DFT results

- Ga2Al4O9 in P-3c1, temperature: 300, carriers: holes, doping: 19: r2SCAN share of polar phonons in the pure crystal's scattering of holes at 300 K 93 %, rate at which polar phonons scatter holes in the pure crystal at 300 K 28.0 per ps, mobility with 10¹⁹ holes per cm³ at 300 K by AMSET 9 cm²/(V s), conductivity with 10¹⁹ holes per cm³ at 300 K by AMSET 15 S/cm, holes' deformation potential 1.5 eV